{"formula": "Li2In", "sg": "#63", "xc": "r²SCAN", "zz component of the In electric-field-gradient tensor in its principal axis system [×10²¹ V/m²]": 4.66, "In-site field-gradient asymmetry parameter": 0.20, "In NQCC (absolute value) [MHz]": 87.0, "highest-frequency In NQR line [MHz]": 14.5}
{"formula": "CaHf2F11", "sg": "Ibam", "xc": "r²SCAN", "zz component of the Ca electric-field-gradient tensor in its principal axis system [×10²¹ V/m²]": 1.77, "Ca-site field-gradient asymmetry parameter": 0.18, "Ca NQCC (absolute value) [MHz]": 1.74, "highest-frequency Ca NQR line [MHz]": 0.373, "zz component of the Hf electric-field-gradient tensor in its principal axis system [×10²¹ V/m²]": -18.5, "Hf-site field-gradient asymmetry parameter": 0.75}